Sr₂CaP₂ (space group No. 36)
functional: Boltzmann equation in r2SCAN+rVV10
share of the lattice thermal conductivity that is tunnelling between modes in r2SCAN with dispersion forces at 300 K: 8.00 %
ratio of the best direction's lattice thermal conductivity to the worst's at 300 K by the Boltzmann equation in r2SCAN: 1.34
lattice thermal conductivity in its worst direction at 300 K by the Boltzmann equation in r2SCAN: 1.76 W/(m K)
mean width of the phonons, as a share of their frequency, in r2SCAN with dispersion forces at 300 K: 2.3 %
mean lattice thermal conductivity at 300 K by the Boltzmann equation in r2SCAN: 1.97 W/(m K)